Task: estimate the PBEsol result for Pt6Mn5Fe (C2/m, monoclinic) (remark: doubtful).
Answer: ⟨d_NN⟩ (Pt site, 12-fold coordination) 2.711 angstrom